First-principles data

crystal & space group & system & functional & result \\
\hline
Sn2Ni2Nd (112) & P4/nmm & spin polarization neglected & r²SCAN & vacuum work function 4.02 eV \\
HfZnGa & P-6m2 & - & r²SCAN & compression modulus 128 GPa \\
CuMn$_{5}$S$_{8}$ & F-43m, No. 216 & - & r²SCAN & magnetic moment at the Cu site -0.19 μB \\
LaSc$_{2}$P$_{3}$ & P-3m1, No. 164 & - & r²SCAN & ε″ (interband, 3 eV) 11; ε″ (interband, 5 eV) 8.3 \\
Zr$_{6}$CBi & R-3, No. 148 & on the lattice of Zr6CSb & r²SCAN & theoretical E$_{g}$ 0.00 eV \\
Ti3TaGe2C2 & P3m1 & - & r²SCAN & reflectance at 450 nm 47 %; reflectance at 550 nm 45 %; reflectance at 633 nm 49 %; reflectance at 650 nm 50 % \\
Ca3GeS4 & Pmm2 & - & r²SCAN & maximum Pockels coefficient r$_{max}$ 148 pm/V; max. electro-optic FOM (n³r) 2831 pm/V; maximum electro-optic figure of merit n³r/ε (ε along the field) 55.9 pm/V \\
AsBa4BiCl2 & P2/m, no. 10 & - & r2SCAN+rVV10 & energy above the convex hull 62 meV atom⁻¹; cohesive energy of the solid 4.06 eV/atom; ρ 4.95 g cm⁻³; formation energy with SOC -1.918 eV/atom \\
ScFe$_{2}$NiC & P4/mmm, No. 123 & - & r²SCAN & bare plasma frequency ω$_{pl}$ 2.71 eV; rms band velocity at the Fermi level 2.48 ×10⁵ m/s; ρ$_{0λ}$ product 19.2 ×10⁻¹⁶ Ω m²; lowest plasma frequency ω$_{p}$ 1.83 eV; maximum Drude plasma frequency 3.91 eV; resistivity × MFP along the best axis 9.90 ×10⁻¹⁶ Ω m² \\
NaAcPdO$_{3}$ & Immm, No. 71 & - & r²SCAN & a-axis electron effective mass 0.18 mₑ; electron effective mass m$_{e}$* along the c direction 7.2 mₑ; electron m* (∥ b) 8.1 mₑ \\
CrNiIr6 & P4/mmm & - & r²SCAN & d$_{NN}$(Cr–Ir) 2.68 Å; closest Ir–Ir contact distance 2.68 Å; d$_{NN}$(Ni–Ir) 2.68 Å \\
MgCo8 & I4/mmm & - & r²SCAN & second-order elastic constant C$_{11}$ 311 GPa; second-order elastic constant C$_{12}$ 62.8 GPa; second-order elastic constant C$_{13}$ 144 GPa; second-order elastic constant C$_{33}$ 242 GPa; second-order elastic constant C$_{44}$ 128 GPa; second-order elastic constant C$_{66}$ 37.5 GPa \\
CrUS$_{4}$ & P2/m, No. 10 & - & HSE & theoretical minimum direct energy gap 1.86 eV \\
half-Heusler DyPtSb & - & C substituting for Sb, in the growth that favours it most & r2SCAN with HSE06 band edges & energy of defect formation with the Fermi level at the gap centre 4.66 eV \\
Zr$_{2}$FeNiIr$_{2}$Al$_{2}$ & P-4m2, No. 115 & - & r²SCAN & atomic volume 15.1 A^3/atom \\
Ti$_{2}$Sn & P6$_{3}$/mmc, No. 194 & Pd substituting for Sn, 1 in 12 & GGA-PBEsol & ΔE$_{sub}$ 0.52 eV \\
La$_{2}$PtAgGe$_{4}$ & Amm2, No. 38 & - & r²SCAN & density of states at the Fermi level with spin-orbit coupling 0.33 per eV per atom \\
Zr$_{3}$ZnO & Cmcm, No. 63 & - & r²SCAN & net spin moment 0.00 μB per atom \\
AlInSbBi & Pmm2 & -1.6% biaxial strain in the (010) plane & GGA-PBEsol & lowest zone-center optical phonon frequency (negative if imaginary) 29.35 cm^-1 \\
SrAl$_{2}$S$_{4}$ & Fddd, No. 70 & at 300 K & r²SCAN & grain-interior phonon thermal conductivity parallel to a at 100 nm grain size 2.6 W/(m·K); grain-interior phonon thermal conductivity parallel to b at 100 nm grain size 2.3 W/(m·K); lattice thermal conductivity along the c axis within a single 100 nm grain 1.1 W/(m·K) \\
Li$_{2}$SrUF$_{8}$ & I-4, No. 82 & - & r2SCAN+U & d$_{NN}$(Li–F) 1.89 Å; d$_{NN}$(U–F) 2.26 Å; d$_{NN}$(Sr–F) 2.46 Å \\
C$_{2}$HAg$_{2}$ClN$_{2}$S$_{2}$ & P2$_{1}$/c, No. 14 & - & r2SCAN+rVV10 & second-order elastic constant C$_{11}$ 26.3 GPa; second-order elastic constant C$_{12}$ 21.5 GPa; second-order elastic constant C$_{13}$ 16.7 GPa; second-order elastic constant C$_{22}$ 34.4 GPa; second-order elastic constant C$_{23}$ 25.5 GPa; second-order elastic constant C$_{33}$ 88.2 GPa \\
In$_{2}$AlN$_{3}$ (10-10) surface & P-3m1, No. 164 & 8.2 Å film & r²SCAN & E$_{surf}$ 2.22 J/m² \\
InSnI3 & R-3 & neutral Sn vacancy, 30-atom cell & DD-r2SCANH & theoretical energy separation between the highest filled and lowest empty states 1.506 eV \\